First-principles data

cubic Hf$_6$Ni$_8$Ir$_8$Si$_7$ [Fm$\bar{3}$m] | PET-OMAD, quasi-harmonic to first order, at constant pressure (on a structure that the potential relaxed and DFT didn't) | heat capacity at constant pressure at 300 K by a learned potential: 676 J/(mol K)
hexagonal GdFe$_3$B$_2$ [P6/mmm] | PBEsol, quasi-harmonic to first order, at constant pressure, with the electrons' part, if any | PBEsol specific heat at constant pressure at room temperature: 129.0 J/(mol K)
ZrSnS4 [I-4] | PET-OMAD-S (machine-learned potential) | lowest Γ-point phonon frequency excluding acoustic modes (imaginary reported as negative): 68.15 cm^-1 | mean coefficient of linear thermal expansion at room temperature: 28.93 ppm/°C | overall Grueneisen parameter (T = 300 K): 0.646 | heat capacity at constant pressure (300 K): 137.82 J/(mol K) | absolute entropy at 298.15 K: 215.70 J/(mol K)
tetragonal MgRuAs [P4/nmm] | a learned potential, quasi-harmonic to first order, at constant pressure, on a structure that the potential relaxed and DFT didn't | heat capacity at constant pressure at 300 K by a learned potential: 70.5 J/(mol K)
trigonal GdAlWO$_6$ [P$\bar{3}$1c] | a learned potential, harmonic, at constant volume, on a structure that the potential relaxed and DFT didn't | constant-volume heat capacity C$_V$ at 298 K (MLIP, harmonic approximation): 162.0 J/(mol K)
cubic HgGa$_2$O$_4$ [Fd$\bar{3}$m], temperature: 300 | PET-OMAD, anharmonic (SCPH), at 300 K, on a structure that the potential relaxed and DFT didn't | SCPH atomic volume at room temperature using a machine learning interatomic potential: 11.90 A^3/atom | vibrational entropy at room temperature from SCPH with a machine-learning potential: 154.7 J/(mol K)
rhombohedral PbSnS$_2$ [R$\bar{3}$m] | DFT-PBEsol | lowest Γ-point phonon frequency excluding acoustic modes (imaginary reported as negative): 47.01 cm^-1 | mean coefficient of linear thermal expansion at room temperature: 20.76 ppm/°C | linear thermal expansion coefficient perpendicular to the c axis at room temperature: 22.44 ppm/°C | linear thermal expansivity along c at room temperature: 17.40 ppm/°C | overall Grueneisen parameter (T = 300 K): 2.315 | heat capacity at constant pressure (300 K): 100.80 J/(mol K)
SnSiGe2 [P-4m2] | PET-OMAD-S (machine-learned potential) | absolute entropy at 298.15 K: 134.96 J/(mol K)